Computed values

formula; symmetry; case; method; remark; result; experiment
Sn2Ir2Ag; P-3m1; -; DFT (r2SCAN); -; "density 12.76 g/cm³; mean distance to the nearest neighbour 2.688 Å; lattice constant a 4.473 Å; lattice constant c 5.479 Å; mean distance from the Ag site to its 6 nearest neighbours 2.775 Å"; -
Al7ScN8; Cm; -; DFT (r2SCAN); -; "density 3.30 g/cm³; energy above competing phases 84 meV/atom; cohesive energy 5.83 eV/atom"; -
NiTi3N4; P21/m; -; DFT (r2SCAN); -; "density 5.16 g/cm³; energy above competing phases 93 meV/atom; cohesive energy 6.13 eV/atom; states at Fermi level 0.31 per eV per atom"; -
a-La18.18O63.64Si18.18; -; -; r2SCAN+rVV10; a learned potential made the glass; density 4.69 g/cm³; -
Ni2Sc5Sb; I4/mcm; -; DFT (PBEsol); -; "density 5.01 g/cm³; energy above competing phases 9 meV/atom; states at Fermi level 0.94 per eV per atom"; -
Mg4Ru7Ge6; Im-3m; -; DFT (r2SCAN); -; "density 7.78 g/cm³; energy above competing phases 143 meV/atom; cohesive energy 4.55 eV/atom; states at Fermi level 0.76 per eV per atom"; -
BiNiCe; F-43m; -; DFT (r2SCAN); -; "density 9.32 g/cm³; energy above competing phases 71 meV/atom; cohesive energy 4.36 eV/atom"; -
Mn2Fe3Al4; P-3m1; -; DFT (r2SCAN); -; "density 5.44 g/cm³; energy above competing phases 49 meV/atom; cohesive energy 4.10 eV/atom; states at Fermi level 0.50 per eV per atom"; -
amorphous Fe65Ge35 alloy; -; -; DFT (r2SCAN); a learned potential made the glass; density 7.78 g/cm³; -
Zr2W3Al; Amm2; -; DFT (r2SCAN); -; "density 11.51 g/cm³; cohesive energy 6.68 eV/atom; states at Fermi level 0.679 per eV per atom"; -
amorphous Al85Y15 oxide; -; -; r2SCAN+rVV10; a learned potential made the glass; density 3.55 g/cm³; -
Mn4Ti5Mg; P4/mmm; -; DFT (r2SCAN); -; density 5.43 g/cm³; -
ZnHfSi2; P4/nmm; -; DFT (r2SCAN); -; "density 7.95 g/cm³; energy above competing phases 62 meV/atom; cohesive energy 4.66 eV/atom; states at Fermi level 0.20 per eV per atom"; -
Nb2PtAl3; P63/mmc; -; DFT (r2SCAN); -; "density 8.214 g/cm³; mean distance to the nearest neighbour 2.624 Å; lattice constant a 5.196 Å; lattice constant c 7.986 Å; mean distance from Pt to its 6 nearest neighbours 2.520 Å"; -
WSn2O5; P21/c; -; r2SCAN+rVV10; -; "density 6.36 g/cm³; energy above competing phases 29 meV/atom; cohesive energy 5.59 eV/atom"; -
amorphous Ni72Pt28 alloy; -; -; DFT (r2SCAN); a learned potential made the glass; "density 13.084 g/cm³; mean coordination 12.1; mean bond length 2.565 Å; formation energy 0.044 eV/atom"; -
Co2EuP2; I4/mmm; -; DFT (r2SCAN); -; density 7.15 g/cm³; -
Fe8MoTa3; R3m; -; DFT (r2SCAN); -; "density 11.26 g/cm³; cohesive energy 5.61 eV/atom; states at Fermi level 0.757 per eV per atom"; -
Cr4Mn3Zn2GeSe3S5; P31m; -; DFT (r2SCAN); -; "density 5.12 g/cm³; energy above competing phases 178 meV/atom; cohesive energy 3.60 eV/atom; states at Fermi level 0.25 per eV per atom"; -
RhPt3O5; Pnma; -; DFT (r2SCAN); -; "density 12.30 g/cm³; energy above competing phases 24 meV/atom; cohesive energy 4.71 eV/atom; states at Fermi level 0.17 per eV per atom"; -
Tl2Se; P-3m1; -; r2SCAN+rVV10; -; "density 8.57 g/cm³; energy above competing phases 15 meV/atom; cohesive energy 2.88 eV/atom; states at Fermi level 0.03 per eV per atom"; "Tl2Se (phase not stated): cohesive energy = 2.37 eV per atom (heats of formation); Tl2Se (tetragonal, P4/n): density = 9.05 g/cm³"
a-In2O3-WO3-Al2O3-SiO2 (molar ratio 43.4:26.4:11.6:18.6); -; -; r2SCAN+rVV10; a learned potential made the glass; "density 5.856 g/cm³; Young's modulus 82.993 GPa; mean coordination of the cations 5.180; mean bond length 2.000 Å; formation energy -2.232 eV/atom"; -
Sn2In3RuCa3; P-62m; -; DFT (r2SCAN); -; density 5.88 g/cm³; -
Al2PdNiTc2Ti2; P-4m2; 2/2 SL; DFT (r2SCAN); -; "density 7.603 g/cm³; mean distance to the nearest neighbour 2.617 Å; lattice constant a 4.290 Å; lattice constant c 12.12 Å; mean distance from Pd to its 8 nearest neighbours 2.645 Å; mean distance from Ni to its 8 nearest neighbours 2.607 Å"; -
a-TiO2-HfO2-Al2O3 (molar ratio 43.8:37.9:18.3); -; -; r2SCAN+rVV10; a learned potential made the glass; "density 5.693 g/cm³; Young's modulus 134.459 GPa; mean coordination of the cations 5.616; mean bond length 1.973 Å; formation energy -3.410 eV/atom"; -
a-SnO2-SiO2-ZrO2-In2O3 (molar ratio 45.2:25.8:21.5:7.5); -; -; r2SCAN+rVV10; a learned potential made the glass; "density 5.425 g/cm³; Young's modulus 102.671 GPa; mean coordination of the cations 5.495; mean bond length 2.016 Å; formation energy -2.399 eV/atom"; -
Ta7MnC8; Fm-3m; -; DFT (r2SCAN); -; "density 13.35 g/cm³; energy above competing phases 62 meV/atom; cohesive energy 8.04 eV/atom; states at Fermi level 0.35 per eV per atom"; -
WCa2O5; Pna21; -; r2SCAN+U; -; "density 5.62 g/cm³; energy above competing phases 46 meV/atom"; -
tetragonal zircon BiVO4; I41/amd; -; DFT (r2SCAN); -; "density 6.262 g/cm³; mean distance to the nearest neighbour 1.825 Å; lattice constant a 7.303 Å; lattice constant c 6.441 Å; mean distance from the Bi site to its 8 nearest neighbours 2.448 Å"; density = 6.25 g/cm³ (dreyerite, X-ray), a = 7.303, c = 6.458 Å (dreyerite, zircon type)
a-Te55As39Ge6; -; -; r2SCAN+rVV10; a learned potential made the glass; density 5.34 g/cm³; -
amorphous Hf60Al15Zr13Y12 oxide; -; -; r2SCAN+rVV10; a learned potential made the glass; "density 7.732 g/cm³; Young's modulus 144.124 GPa; mean coordination of the cations 6.171; mean bond length 2.110 Å; formation energy -3.672 eV/atom"; -
a-SiO2-B2O3-Al2O3-Li2O (molar ratio 78.8:10.3:6.1:4.8); -; -; r2SCAN+rVV10; a learned potential made the glass; "density 2.241 g/cm³; Young's modulus 62.401 GPa; mean coordination of the cations 3.817; mean bond length 1.636 Å; formation energy -2.890 eV/atom"; -